Simulation summary

- TaMo₃ (P2/m, no. 10): AM05 unit cell volume (Z = 1) 63.35 Å³, volume per atom 15.84 Å³
- Ni₆Si₂As (P-62m, no. 189): GGA-PBE unit cell volume (9 atoms) 103.7 Å³
- Rh2CuAl8 (C2/m): r²SCAN unit cell volume (22 atoms) 328.5 Å³
- Cu₃SbS₄ (P-43m, no. 215): HSE06 unit cell volume (Z = 1) 157.3 Å³, volume per atom 19.66 Å³
- CdZnTe2 (R3m): GGA-PBE unit cell volume (hexagonal axes, 12 atoms) 394.4 Å³, volume per atom 32.87 Å³
- HfTa6P4 (P-6m2): GGA-PBEsol unit cell volume (Z = 1) 174.4 Å³
- Er2Yb2Mg3 (I4/mmm): GGA-PBE unit cell volume 401.8 Å³, number of formula units Z 2
- Zr₃N₂ (R-3c, no. 167): vdW-DF-cx unit cell volume (hexagonal axes) 425.7 Å³, number of atoms in the cell 30, volume per atom 14.19 Å³
- SrAg₂ZrS₄ (Cmm2, no. 35): r²SCAN unit cell volume 354.7 Å³, number of atoms in the cell 16
- Ca₂OCl₂ (Cmmm, no. 65): r²SCAN unit cell volume (Z = 2) 208.1 Å³
- ordered WS₁.₅Se₀.₅ (Cm, no. 8): PBE+D3(BJ) unit cell volume 216.4 Å³, number of atoms in the cell 12
- GaAlP₂ (P3m1, no. 156): GGA-PBEsol unit cell volume 81.17 Å³, number of formula units Z 1, volume per atom 20.29 Å³
- TaAgCo₄ (F-43m, no. 216): PET-OMat-S (machine-learned potential) unit cell volume 304.8 Å³, number of formula units Z 4, volume per atom 12.70 Å³
- Y3PdZn2 (P4/mmm): GGA-PBEsol unit cell volume (Z = 1) 128.2 Å³
- Pd₃Cd (P6₃/mmc, no. 194): MACE-MPA-0 (machine-learned potential) unit cell volume 132.5 Å³, number of atoms in the cell 8
- AcPaO₄ (Pmmn, no. 59): r²SCAN unit cell volume 179.2 Å³, number of atoms in the cell 12
- ordered Hf₀.₅Ti₀.₅O₂ (P-4m2, no. 115): revPBE unit cell volume 66.07 Å³, number of atoms in the cell 6, volume per atom 11.01 Å³
- Cs₃Rb₅S₄ (Pm, no. 6): PET-MAD-S 1.6 (machine-learned potential) unit cell volume 450.4 Å³, number of formula units Z 1, volume per atom 37.54 Å³
- KCuH₃ (Pm-3m, no. 221): GGA-PBE unit cell volume 51.99 Å³, number of atoms in the cell 5
- Ba (Im-3m): optB88-vdW unit cell volume 120.0 Å³, number of atoms in the cell 2
- SrPtSb₂ (Cmmm, no. 65): HSE06 unit cell volume (8 atoms) 217.6 Å³
- Au₃B₂ (R-3c, no. 167): vdW-DF-C09 unit cell volume (hexagonal axes, Z = 6) 403.2 Å³, volume per atom 13.44 Å³
- cubic SrVO₃: r²SCAN unit cell volume 56.65 Å³, number of atoms in the cell 5, volume per atom 11.33 Å³
- GeSi₂ (P-3m1, no. 164): HSE06 unit cell volume (12 atoms) 250.8 Å³